Computed values

crystalline Zr3MoN4–amorphous HfSiO4 interface, with 7 interfacial O atoms per nm² by r2SCAN meta-GGA (remark: a learned potential made the glass) -> Φm of the separated electrode 4.287 eV
Ru3Ca on amorphous Al2O3 by r2SCAN meta-GGA (remark: a learned potential made the glass) -> Φm of the separated electrode 2.61 eV, unrelaxed work of adhesion 1.90 J/m^2
Ta3Al on amorphous Al2O3 by r2SCAN meta-GGA (remark: a learned potential made the glass) -> Φm of the separated electrode 4.071 eV, unrelaxed work of adhesion 2.371 J/m^2
largely disordered CrHf–amorphous HfO2 interface, with 4.5 interfacial O atoms per nm² by r2SCAN meta-GGA (remark: a learned potential made the glass) -> Φm of the separated electrode 3.702 eV
Pt3Au–amorphous HfO2 interface by r2SCAN meta-GGA (remark: a learned potential made the glass) -> Φm of the separated electrode 5.28 eV, unrelaxed work of adhesion 1.13 J/m^2
crystalline Zr3HfC4–amorphous ZrO2 interface, with 2 interfacial O atoms per nm² by r2SCAN meta-GGA (remark: a learned potential made the glass) -> Φm of the separated electrode 4.539 eV, unrelaxed work of adhesion 4.051 J/m^2
crystalline Ta3Sc–amorphous ZrO2 interface, with 4.5 interfacial O atoms per nm² by r2SCAN meta-GGA (remark: a learned potential made the glass) -> Φm of the separated electrode 3.681 eV, unrelaxed work of adhesion 3.467 J/m^2
CoNb–amorphous HfO2 interface by r2SCAN meta-GGA (remark: a learned potential made the glass) -> Φm of the separated electrode 3.796 eV, unrelaxed work of adhesion 2.819 J/m^2
crystalline Ir3Au on amorphous HfO2 by r2SCAN meta-GGA (remark: a learned potential made the glass) -> Φm of the separated electrode 5.485 eV, unrelaxed work of adhesion 1.338 J/m^2